Compound  Space group  Method  Result
lithium lead manganese oxide Li₄PbMnO₆  C2  DFT-HSE06  largest sphere-integrated Mn moment magnitude 2.68 μ_B
CrGeRuO6  P42nm  DFT-HSE06  largest sphere-integrated Cr moment magnitude 2.35 μ_B; largest sphere-integrated Ru moment magnitude 1.57 μ_B; largest sphere-integrated O moment magnitude 0.15 μ_B
strontium cobalt molybdenum oxide Sr₂CoMoO₆  C2/m  DFT-HSE06  largest sphere-integrated Co moment magnitude 2.63 μ_B
platinum niobium sulfide PtNb₈S₂₀  C2/m  DFT-HSE06  largest sphere-integrated Nb moment magnitude 0.35 μ_B
NaLaCoWO₆  P2₁  DFT-HSE06  largest sphere-integrated Co moment magnitude 2.62 μ_B
Mg2Cr3O8  P-1  DFT-HSE06  largest sphere-integrated Cr moment magnitude 1.75 μ_B
potassium cobalt chromium chloride KCo₂CrCl₈  R-3  DFT-HSE06  largest sphere-integrated Cr moment magnitude 2.74 μ_B; largest sphere-integrated Co moment magnitude 2.57 μ_B
ordered Sr₀.₅Ca₀.₅MnO₃  I-42m  DFT-HSE06  largest sphere-integrated Mn moment magnitude 2.55 μ_B
strontium vanadium fluoride SrVF₅  C2/c  DFT-HSE06  largest sphere-integrated V moment magnitude 1.51 μ_B
C₁₀H₁₀Cu₂O₁₂  P2₁/c  DFT-HSE06  largest sphere-integrated Cu moment magnitude 0.79 μ_B
cerium manganese oxide Ce₂MnO₄  Fd-3m  DFT-HSE06  largest sphere-integrated Mn moment magnitude 4.26 μ_B; largest sphere-integrated Ce moment magnitude 0.92 μ_B
CaNiMoO(PO4)2  Pnma  DFT-HSE06  largest sphere-integrated Ni moment magnitude 1.71 μ_B; largest sphere-integrated Mo moment magnitude 0.94 μ_B